Simulation summary

Li₆CuB₄O₁₀ (space group P1) by r2SCAN shifted to the HSE06 gap => index of refraction at 22° to the b-axis for a wavelength of 589 nm 1.53, n (λ = 589 nm, E nearly ⊥ ab) 1.64, refractive index at 589 nm in a direction 36° from the a axis 1.69
NaBiF₆ (space group R3̄) by r2SCAN shifted to the HSE06 gap => ordinary-ray index of refraction at a wavelength of 589 nm 1.49, refractive index nc at 589 nm 1.50